First-principles data

With r2SCAN+rVV10, we obtain for cubic antiperovskite Na3OI a unit cell volume (Z = 1) of 99.95 Å³.
With r2SCAN+SOC, we obtain for rock-salt YBi [Fm-3m] a volume of the conventional unit cell (Z = 4) of 251.8 Å³.
With vdW-DF-cx, we obtain for BiCu3S3 [P212121] (remark: it relaxed far from the starting structure) a unit cell volume (28 atoms) of 496.4 Å³.
With DFT-HSE06, we obtain for Mg3ZnPb2S4Se2 [P1] a unit cell volume of 318.0 Å³ and a number of atoms in the cell of 12.